{"compound": "monoclinic As4CaLaMg4", "space_group": "C2/m", "method": "r2SCAN", "energy of formation [eV per atom]": -1.12}
{"compound": "orthorhombic BaLaPd2", "space_group": "Pmmn", "method": "r2SCAN", "energy of formation [eV per atom]": -0.71}